Li2CeAcSe4 in #10 was studied in r2SCAN+rVV10, where its ΔH_f equals -1.91 eV atom⁻¹.